| formula | symmetry | functional | result |
|---|---|---|---|
| V2RuIr5 | Amm2 | r²SCAN | E above hull 0.0 meV per atom; cohesive energy 6.91 eV/atom; electronic DOS g(EF) 0.48 per eV per atom; Sommerfeld parameter γ from the bare DOS at EF 9.12 mJ/(mol K²); crystallographic density Dx 17.62 g cm⁻³; formation energy E_f calculated with spin–orbit coupling (SOC) -0.506 eV/atom |
| NpPa₂Rb₃Te₆ | C2/m, No. 12 | r2SCAN+rVV10 | E above hull 19 meV per atom; cohesive energy 4.24 eV/atom; electronic DOS g(EF) 0.38 per eV per atom; Sommerfeld parameter γ from the bare DOS at EF 10.8 mJ/(mol K²); crystallographic density Dx 6.33 g cm⁻³; formation energy E_f calculated with spin–orbit coupling (SOC) -1.199 eV/atom |
| VCoNiPt | Pmmm | r²SCAN | E above hull 75 meV per atom; cohesive energy 5.22 eV/atom; electronic DOS g(EF) 0.72 per eV per atom; Sommerfeld parameter γ from the bare DOS at EF 6.76 mJ/(mol K²); crystallographic density Dx 12.15 g cm⁻³; formation energy E_f calculated with spin–orbit coupling (SOC) -0.284 eV/atom |
| Cu₄Sr₂GeSi₃ | P4̄m2, No. 115 | r²SCAN | E above hull 82 meV per atom; cohesive energy 4.03 eV/atom; electronic DOS g(EF) 0.37 per eV per atom; Sommerfeld parameter γ from the bare DOS at EF 8.6 mJ/(mol K²); crystallographic density Dx 5.55 g cm⁻³ |
| Pd₃Sc₂Ca | P4/mmm, No. 123 | r²SCAN | E above hull 0.0 meV per atom; cohesive energy 4.59 eV/atom; electronic DOS g(EF) 0.57 per eV per atom; Sommerfeld parameter γ from the bare DOS at EF 8.04 mJ/(mol K²); crystallographic density Dx 6.49 g cm⁻³ |
| Ga₅Co₆V | Cmmm, No. 65 | r²SCAN | E above hull 10 meV per atom; cohesive energy 4.16 eV/atom; electronic DOS g(EF) 0.35 per eV per atom; Sommerfeld parameter γ from the bare DOS at EF 10.0 mJ/(mol K²); crystallographic density Dx 8.89 g cm⁻³ |
| Ti2IrAu | P4/mmm | r²SCAN | E above hull 32 meV per atom; cohesive energy 5.66 eV/atom; electronic DOS g(EF) 0.85 per eV per atom; Sommerfeld parameter γ from the bare DOS at EF 8.04 mJ/(mol K²); crystallographic density Dx 12.67 g cm⁻³; formation energy E_f calculated with spin–orbit coupling (SOC) -0.700 eV/atom |
| Zn₁₇HfMg | R3m, No. 160 | r²SCAN | E above hull 20 meV per atom; cohesive energy 1.82 eV/atom; electronic DOS g(EF) 0.21 per eV per atom; Sommerfeld parameter γ from the bare DOS at EF 9.5 mJ/(mol K²); crystallographic density Dx 7.71 g cm⁻³; formation energy E_f calculated with spin–orbit coupling (SOC) -0.080 eV/atom |
| In₆MgCa | P4/mmm, No. 123 | r²SCAN | E above hull 33 meV per atom; cohesive energy 2.50 eV/atom; electronic DOS g(EF) 0.45 per eV per atom; Sommerfeld parameter γ from the bare DOS at EF 8.48 mJ/(mol K²); crystallographic density Dx 6.23 g cm⁻³ |
| Sc₇CuCl₁₂ | R3̄, No. 148 | r²SCAN | E above hull 0.0 meV per atom; cohesive energy 4.41 eV/atom; electronic DOS g(EF) 0.36 per eV per atom; Sommerfeld parameter γ from the bare DOS at EF 17.2 mJ/(mol K²); crystallographic density Dx 2.91 g cm⁻³ |
| Al₃NiMo₁₂ | Pmmm, No. 47 | r²SCAN | E above hull 46 meV per atom; cohesive energy 5.35 eV/atom; electronic DOS g(EF) 0.50 per eV per atom; Sommerfeld parameter γ from the bare DOS at EF 19.0 mJ/(mol K²); crystallographic density Dx 8.97 g cm⁻³ |
| Sr3Ni2 | Cmmm | r²SCAN | E above hull 88 meV per atom; cohesive energy 2.88 eV/atom; electronic DOS g(EF) 0.57 per eV per atom; Sommerfeld parameter γ from the bare DOS at EF 6.75 mJ/(mol K²); crystallographic density Dx 3.99 g cm⁻³ |
| Bi₂NiSc₆ | P6̄2m, No. 189 | r²SCAN | E above hull 9 meV per atom; cohesive energy 4.26 eV/atom; electronic DOS g(EF) 0.65 per eV per atom; Sommerfeld parameter γ from the bare DOS at EF 13.77 mJ/(mol K²); crystallographic density Dx 6.02 g cm⁻³; formation energy E_f calculated with spin–orbit coupling (SOC) -0.528 eV/atom |
| Hf₅Sc₃ | Pmm2, No. 25 | r²SCAN | E above hull 16 meV per atom; cohesive energy 5.48 eV/atom; electronic DOS g(EF) 0.87 per eV per atom; Sommerfeld parameter γ from the bare DOS at EF 16.48 mJ/(mol K²); crystallographic density Dx 9.25 g cm⁻³; formation energy E_f calculated with spin–orbit coupling (SOC) 0.009 eV/atom |
| InIr₂La₈ | C2/m, No. 12 | r²SCAN | E above hull 89 meV per atom; cohesive energy 4.82 eV/atom; electronic DOS g(EF) 0.98 per eV per atom; Sommerfeld parameter γ from the bare DOS at EF 25.3 mJ/(mol K²); crystallographic density Dx 7.54 g cm⁻³; formation energy E_f calculated with spin–orbit coupling (SOC) -0.438 eV/atom |
| NiCo₃ | Cmmm, No. 65 | r²SCAN | E above hull 32 meV per atom; cohesive energy 4.70 eV/atom; electronic DOS g(EF) 0.84 per eV per atom; Sommerfeld parameter γ from the bare DOS at EF 7.88 mJ/(mol K²); crystallographic density Dx 9.14 g cm⁻³ |